First-principles data

With HSE06, we obtain for the point defect V_{S} in ordered W₀.₅Mo₀.₅S₂ [Amm2] (site 4d at 0 0.12 0.33) a (1-/0) defect level above the top of the valence band of 0.87 eV and a (1-/0) defect level below the bottom of the conduction band of 0.66 eV.